Simulation summary

Formula  Symmetry  Theory  Result
RbNbB2O6  Pmn21  r2SCAN  Fröhlich polaron constant α of conduction electrons 3.87; E_b (electron polaron) 265 meV; electron effective mass including polaronic renormalisation 3.1 m₀; average energy of the polar longitudinal-optic modes 64 meV
HoTaO4  P2/c  r2SCAN  Fröhlich polaron constant α of conduction electrons 3.27; E_b (electron polaron) 242 meV; electron effective mass including polaronic renormalisation 3.9 m₀; dimensionless Fröhlich hole–phonon coupling constant 3.55; hole polaron binding energy 263 meV; polaron effective mass m_p* (holes) 5.1 m₀
HSO3F  P212121  r2SCAN+rVV10 and r2SCAN  Fröhlich polaron constant α of conduction electrons 2.31; E_b (electron polaron) 157 meV; electron effective mass including polaronic renormalisation 0.98 m₀; dimensionless Fröhlich hole–phonon coupling constant 7.19; average energy of the polar longitudinal-optic modes 66 meV
Ba₅Ir₂O₉  P321, #150  r2SCAN  Fröhlich polaron constant α of conduction electrons 9.47; dimensionless Fröhlich hole–phonon coupling constant 5.55; average energy of the polar longitudinal-optic modes 38 meV
15R-ZnS  -  r2SCAN  Fröhlich polaron constant α of conduction electrons 0.532; E_b (electron polaron) 23 meV; electron effective mass including polaronic renormalisation 0.22 m₀; dimensionless Fröhlich hole–phonon coupling constant 1.10; hole polaron binding energy 47 meV; polaron effective mass m_p* (holes) 1.2 m₀
CuGaTeSe  I2₁2₁2₁, #24  r2SCAN+rVV10 and r2SCAN  Fröhlich polaron constant α of conduction electrons 0.096; E_b (electron polaron) 2.6 meV; electron effective mass including polaronic renormalisation 0.077 m₀; dimensionless Fröhlich hole–phonon coupling constant 0.231; hole polaron binding energy 6.4 meV; average energy of the polar longitudinal-optic modes 27 meV
Tl₃NbS₄  I4̄3m, #217  r2SCAN+rVV10 and r2SCAN  Fröhlich polaron constant α of conduction electrons 2.90; E_b (electron polaron) 56 meV; electron effective mass including polaronic renormalisation 2.3 m₀; dimensionless Fröhlich hole–phonon coupling constant 2.53; hole polaron binding energy 48 meV; polaron effective mass m_p* (holes) 1.6 m₀
Sm₃AuO₆  P1̄, #2  r2SCAN  Fröhlich polaron constant α of conduction electrons 4.29; E_b (electron polaron) 222 meV; average energy of the polar longitudinal-optic modes 49 meV
AgReO₄  I4₁/a, #88  r2SCAN  Fröhlich polaron constant α of conduction electrons 2.90; E_b (electron polaron) 86 meV; electron effective mass including polaronic renormalisation 2.1 m₀; dimensionless Fröhlich hole–phonon coupling constant 4.81; hole polaron binding energy 150 meV; average energy of the polar longitudinal-optic modes 28 meV
YAl₃O₆  C2/c, #15  r2SCAN  Fröhlich polaron constant α of conduction electrons 2.10; E_b (electron polaron) 166 meV; electron effective mass including polaronic renormalisation 0.78 m₀; dimensionless Fröhlich hole–phonon coupling constant 5.61; average energy of the polar longitudinal-optic modes 77 meV
SrTaAsO₆  P312, #149  r2SCAN  Fröhlich polaron constant α of conduction electrons 2.74; E_b (electron polaron) 170 meV; electron effective mass including polaronic renormalisation 1.2 m₀; dimensionless Fröhlich hole–phonon coupling constant 8.57; average energy of the polar longitudinal-optic modes 62 meV
TiGeTe₄  Cmc2₁, #36  r2SCAN+rVV10 and r2SCAN  Fröhlich polaron constant α of conduction electrons 0.219; E_b (electron polaron) 3.4 meV; electron effective mass including polaronic renormalisation 0.49 m₀; dimensionless Fröhlich hole–phonon coupling constant 0.253; hole polaron binding energy 4.0 meV; polaron effective mass m_p* (holes) 0.53 m₀
AlGeO3  P-31m  r2SCAN  Fröhlich polaron constant α of conduction electrons 1.48; E_b (electron polaron) 130 meV; electron effective mass including polaronic renormalisation 0.58 m₀; dimensionless Fröhlich hole–phonon coupling constant 2.10; hole polaron binding energy 190 meV; polaron effective mass m_p* (holes) 1.3 m₀
LuCuO₃  Pnma, #62  r2SCAN  Fröhlich polaron constant α of conduction electrons 0.893; E_b (electron polaron) 40 meV; electron effective mass including polaronic renormalisation 1.4 m₀; average energy of the polar longitudinal-optic modes 44 meV
SrGeSe₃  C2/m, #12  r2SCAN+rVV10 and r2SCAN  Fröhlich polaron constant α of conduction electrons 1.01; E_b (electron polaron) 21 meV; electron effective mass including polaronic renormalisation 0.30 m₀; dimensionless Fröhlich hole–phonon coupling constant 1.74; hole polaron binding energy 36 meV; polaron effective mass m_p* (holes) 1.0 m₀
K2B2S7  C2/c  r2SCAN  Fröhlich polaron constant α of conduction electrons 3.27; E_b (electron polaron) 65 meV; dimensionless Fröhlich hole–phonon coupling constant 4.03; hole polaron binding energy 83 meV; average energy of the polar longitudinal-optic modes 19 meV
ZnB₂C₈N₈  P3̄m1, #164  r2SCAN+rVV10 and r2SCAN  Fröhlich polaron constant α of conduction electrons 4.04; E_b (electron polaron) 116 meV; electron effective mass including polaronic renormalisation 4.2 m₀; dimensionless Fröhlich hole–phonon coupling constant 6.47; average energy of the polar longitudinal-optic modes 27 meV
CaZnF4  I41/amd  r2SCAN  Fröhlich polaron constant α of conduction electrons 4.99; E_b (electron polaron) 235 meV; electron effective mass including polaronic renormalisation 2.5 m₀; dimensionless Fröhlich hole–phonon coupling constant 15.6; average energy of the polar longitudinal-optic modes 44 meV
K₂(OH)Br  P2₁/m, #11  r2SCAN  Fröhlich polaron constant α of conduction electrons 3.57; E_b (electron polaron) 106 meV; electron effective mass including polaronic renormalisation 0.94 m₀; average energy of the polar longitudinal-optic modes 28 meV
BaAl4As2O12  I4/m  r2SCAN  Fröhlich polaron constant α of conduction electrons 2.30; E_b (electron polaron) 171 meV; electron effective mass including polaronic renormalisation 0.91 m₀; dimensionless Fröhlich hole–phonon coupling constant 4.65; hole polaron binding energy 360 meV; polaron effective mass m_p* (holes) 7.9 m₀
SrB₅O₇F₃  Cmc2₁, #36  r2SCAN  Fröhlich polaron constant α of conduction electrons 2.59; E_b (electron polaron) 206 meV; electron effective mass including polaronic renormalisation 1.0 m₀; dimensionless Fröhlich hole–phonon coupling constant 7.09; average energy of the polar longitudinal-optic modes 76 meV
Ba2ZnGe2OS6  P-421m  r2SCAN  Fröhlich polaron constant α of conduction electrons 1.22; E_b (electron polaron) 42 meV; electron effective mass including polaronic renormalisation 0.37 m₀; average energy of the polar longitudinal-optic modes 34 meV
K2P3  Fddd  r2SCAN+rVV10 and r2SCAN  Fröhlich polaron constant α of conduction electrons 1.96; E_b (electron polaron) 42 meV; electron effective mass including polaronic renormalisation 1.1 m₀; dimensionless Fröhlich hole–phonon coupling constant 2.87; hole polaron binding energy 62 meV; polaron effective mass m_p* (holes) 3.3 m₀
BaZn₂V₂O₈  P3̄, #147  r2SCAN  Fröhlich polaron constant α of conduction electrons 9.13; dimensionless Fröhlich hole–phonon coupling constant 8.63; average energy of the polar longitudinal-optic modes 42 meV